Calculated properties

GeSi₂Ti₃Zr₃ in P-62m, no. 189
functional: PBEsol
volume of the unit cell: 155.9 Å³
number of atoms in the cell: 9
volume per atom: 17.32 Å³

Mg4SSe3 in Pmmm
functional: SevenNet-0 (machine-learned potential)
volume of the unit cell (8 atoms): 161.6 Å³

AlGaN₂ in Pna2₁, no. 33
functional: r2SCAN
volume of the unit cell: 174.2 Å³
number of formula units Z: 4

Al₂GaInN₄ in P3m1, no. 156
functional: PBE
volume of the unit cell: 97.63 Å³
number of formula units Z: 1

BaBi₄Ti₃ in Fmmm, no. 69
functional: r2SCAN+rVV10
volume of the unit cell: 1668 Å³
number of formula units Z: 8

KLaO₆Sn₂ in P4/mmm, no. 123
functional: MACE-MPA-0+D3(BJ) (machine-learned potential)
volume of the unit cell (Z = 1): 135.7 Å³

Pd₆SbZr in P4/mmm, no. 123
functional: PBEsol
volume of the unit cell: 126.1 Å³
number of formula units Z: 1

Hf₃MoSi₂ in Cmmm, no. 65
functional: PET-OMAD-S (machine-learned potential)
volume of the unit cell (Z = 2): 206.0 Å³

C₁₆H₁₃ClO₂ in P2₁, no. 4
functional: r2SCAN+rVV10
volume of the unit cell (64 atoms): 615.0 Å³

Al₃Cu₄Ti in I4/mmm, no. 139
functional: HSE06
remark: doubtful: it relaxed to a cell whose proportions differ from the given one's by over 8%
volume of the unit cell (16 atoms): 215.4 Å³

GeI₆SrTl₂ in R3, no. 146
functional: r2SCAN+rVV10
volume of the unit cell (hexagonal axes): 1279 Å³
number of atoms in the cell: 30

Pb7GeO8 in Cm
functional: rev-vdW-DF2
volume of the unit cell: 594.2 Å³
number of atoms in the cell: 32

Hf4GeC3 in Pm-3m
functional: PBEsol
volume of the unit cell (8 atoms): 112.1 Å³

Ga₂O₇Si₂ in P2₁/c, no. 14
functional: r2SCAN+rVV10
volume of the unit cell (Z = 2): 238.5 Å³
volume per atom: 10.84 Å³

SnTe (tin telluride) in P6₃/mmc, no. 194
functional: LDA
volume of the unit cell: 121.4 Å³
number of atoms in the cell: 4

HfSSe in C2/m, no. 12
functional: PET-MAD-S 1.6+D3(BJ) (machine-learned potential)
volume of the unit cell (12 atoms): 288.9 Å³
volume per atom: 24.07 Å³